{"formula": "vacancy-ordered double perovskite ZrCs2Cl6", "case": "T = 300 K", "xc": "r2SCAN+rVV10", "size of cubic forces relative to harmonic forces in per cent for classical thermal motion": 23, "percentage share of four-phonon interactions in the scattering of heat-conducting phonons": 16, "Wigner coherence term as a percentage of total κL": 18}
{"formula": "tetragonal Al2GeSe", "sg": "I-42d", "case": "T = 300 K", "xc": "r²SCAN", "size of cubic forces relative to harmonic forces in per cent for classical thermal motion": 18, "percentage share of four-phonon interactions in the scattering of heat-conducting phonons": 9, "Wigner coherence term as a percentage of total κL": 1}